Simulation summary

MgTi2O4 (space group P1, #1) | r2SCAN+U shifted to the HSE06 gap | refractive index n (λ → ∞) 2.15 | high-frequency dielectric constant ε∞ 4.62 | refractive index at 589 nm 2.49 | optical birefringence (λ → ∞) 0.052 | optical anisotropy Δn (589 nm) 0.131 | direct absorption onset at α = 1 μm⁻¹ 1.73 eV